r2SCAN+U run on tetragonal magnesium zinc manganese oxide (MgZn2MnO4) [I-42m] finished: total magnetic moment = 0.00 μB per formula unit
optB86b-vdW run on KTa3Te6 [R-3] finished: net moment = 0.00 μB/formula unit
r²SCAN run on hexagonal intermetallic Rb3PtIn [P-6m2] finished: magnetic moment per formula unit = 0.34 μB
r²SCAN run on PaNp2S3 [C2/m] finished: net moment = 3.52 μB/formula unit
HSE03 run on PrAlH6 [R-3m] (remark: other calculations of this phase find no net moment) finished: total magnetic moment = 2.0 μB per formula unit
r2SCAN+rVV10 run on orthorhombic cesium silver titanium selenide (CsAgTiSe3) [Cmcm] (remark: the magnetic order is undecided) finished: magnetic moment per formula unit = 0.03 μB
PBEsol run on Y4Zr3O12 [P-1] finished: total spin moment = 0.00 μB per formula unit
r²SCAN run on trigonal thallium zirconium fluoride (Tl2ZrF6) [P-3m1] finished: total magnetization = 0.00 μB per formula unit
r2SCAN+U run on monoclinic Ce(SO4)(OH) [P2_1/c] finished: net moment = 1.00 μB/formula unit
HSE06 run on triclinic gallium vanadium selenide (GaVSe4) [P1] (remark: another spin order may be lower) finished: magnetic moment = 0.99 μB/formula unit
r²SCAN run on monoclinic lithium zinc aluminum sulfide (LiZnAlS3) [Cc] finished: total magnetic moment per formula unit = 0.00 μB
PBE run on hexagonal intermetallic NiAg3 [P-6m2] (remark: doubtful) finished: magnetic moment per formula unit = 0.03 μB
r2SCAN+rVV10 run on cubic intermetallic MgZrNiZn [F-43m] finished: total magnetization per formula unit = 0.00 μB
PBEsol run on tetragonal SrNi2GeP [P4/nmm] finished: total spin moment = 0.00 μB per formula unit
PBEsol run on Co3Rh4Be3 [P4/mmm] finished: magnetic moment per formula unit = 0.00 μB
r²SCAN run on hexagonal intermetallic YZrMnAl3 [P6_3mc] finished: magnetic moment = 0.00 μB/formula unit
r²SCAN run on orthorhombic silver manganese thallium fluoride (Ag2MnTlF7) [Imma] finished: total spin moment per formula unit = 0.00 μB
r²SCAN run on rhombohedral lithium lutetium selenide (LiLuSe2) [R-3m] finished: total spin moment = 0.00 μB/formula unit
r²SCAN run on hexagonal Ni3In (remark: the magnetic order is undecided) finished: total magnetic moment = 0.00 μB per formula unit
HSE06 run on CuSbS [Pnma] finished: net moment per formula unit = 0.00 μB
r²SCAN run on orthorhombic silver protactinium vanadium sulfide (AgPaVS4) [Imma] finished: magnetic moment = 0.00 μB/formula unit
r²SCAN run on orthorhombic lanthanum ruthenium germanide (La2Ru3Ge5) [Ibam] finished: magnetic moment per formula unit = 0.00 μB
PBE run on cubic chromium nickel boride (Cr4Ni2B) [Fd-3m] finished: total spin moment = 0.00 μB per formula unit
HSE06 run on CaTa2O4 [Pbcn] finished: net moment = 0.00 μB/formula unit
PBEsol run on orthorhombic intermetallic VAg2 [Cmcm] (remark: not the ground state) finished: total spin moment per formula unit = 1.71 μB
r2SCAN+rVV10 run on orthorhombic rubidium platinum arsenide (Rb2PtAs2) [Cmcm] finished: total magnetization = 0.00 μB per formula unit
HSE06 run on orthorhombic InS (indium(II) sulfide) [Pnnm] finished: total magnetization per formula unit = 0.00 μB
HSE06 run on cubic Mn4FeRu3Ni4Ga4 [P-43m] (remark: another spin order may be lower) finished: magnetic moment = 22.38 μB/formula unit
r2SCAN+rVV10 run on Cd5Te4S [I-4] finished: net moment per formula unit = 0.00 μB
HSE06 run on monoclinic MnCoFe6Pt2Ni6 [Cm] (remark: another spin order may be lower) finished: total magnetic moment = 30.21 μB per formula unit
r²SCAN run on hexagonal intermetallic Zr7Pd3 [P6_3mc] finished: magnetic moment = 0.00 μB/formula unit
r²SCAN run on orthorhombic Cs2BiClF4 [Amm2] finished: magnetic moment per formula unit = 0.00 μB